First-principles data

In3ThY2Lu2 (Cmcm, no. 63); r²SCAN; crystal density 8.00 g cm⁻³; formation energy with respect to competing phases 17 meV/atom; E_coh 4.22 eV atom⁻¹; total DOS at the Fermi energy 0.81 per eV per atom